Calculated properties

| Compound | Symmetry | System | Method | Result |
|---|---|---|---|---|
| FeMnMo | P4₁22 | double counting: fixed, kelvin: 600 | r²SCAN+DMFT at 600 K with a fixed double counting, paramagnetic | band gap of the paramagnetic state from DMFT 0.0 eV |
| Zn₂RhCo | I4/mmm | double counting: fixed, bands: r2scan, kelvin: 600 | r²SCAN+DMFT at 600 K with a fixed double counting, paramagnetic | band gap of the paramagnetic state from DMFT 0.0 eV; DMFT long-time local moment along one axis in the paramagnetic state, maximum over sites 1.00 μ_B; max. local √⟨m_z²⟩ (DMFT) 1.53 μ_B |